crystal, space group, system, theory, remark, result
ordered TiNiPdIn0.5Al0.5, No. 115, -, DFT (r2SCAN), -, shortest Pd–Al distance 2.59 Å; shortest Ti–Ni distance 2.59 Å; shortest Ti–Pd distance 2.59 Å; shortest Ni–In distance 2.74 Å
Tb(10-10)/Ba2SnO4(001), -, -, r2SCAN+rVV10 with HSE06 band edges, this method failed a lab check: a barrier's change between two metals on one substrate; 4f levels left out, φBn 0.155 eV; φBp 4.27 eV
C2H5FeN2O3S, C2/c, -, r2SCAN+rVV10, -, density-of-states mass of conduction electrons 13 m_0; effective density of states for electrons at T = 300 K 1.1e+21 cm^-3; energy offset of the next same-spin conduction band 0.00 eV; hole effective mass 4.6 m_0; hole DOS mass mdh 6.2 m_0; effective density of states in the valence band at 300 K 3.9e+20 cm^-3
thallium tungstate, No. 164, free holes, HSE06+SOC, -, Seebeck coefficient S at T = 900 K and doping concentration 1e+18 cm⁻³ 764 μV/K; Seebeck coefficient S at T = 900 K and doping concentration 1e+19 cm⁻³ 565 μV/K; Seebeck coefficient S at T = 900 K and doping concentration 1e+20 cm⁻³ 366 μV/K; Seebeck coefficient S at T = 900 K and doping concentration 1e+21 cm⁻³ 162 μV/K
F9 Fe2 Ra2 Rb1, No. 1, -, r2SCAN+U, -, formation energy -3.29 eV atom⁻¹
C12H14CuN4O5, No. 5, -, r2SCAN+rVV10, -, shortest O–H distance 0.97 Å; shortest N–H distance 1.01 Å; shortest C–H distance 1.08 Å; shortest C–O distance 1.24 Å; shortest C–N distance 1.34 Å; shortest Cu–N distance 1.97 Å
C26H28Cl2N4O2RuS2, No. 5, -, r2SCAN+rVV10, -, average QTAIM atomic volume of N 11.1 Å3; average QTAIM atomic volume of H 6.4 Å3; average QTAIM atomic volume of Ru 13.2 Å3; average QTAIM atomic volume of C 10.8 Å3; average QTAIM atomic volume of O 18.1 Å3; average QTAIM atomic volume of S 10.5 Å3
Li4 O5 Se1, No. 15, at 300 K, DFT (r2SCAN), -, lattice contribution to the thermal conductivity along a within one grain of size 100 nm 7.5 W/m·K; lattice thermal conductivity along the b axis within a single 100 nm grain 4.1 W/m·K; grain-interior phonon thermal conductivity parallel to c at 100 nm grain size 5.0 W/m·K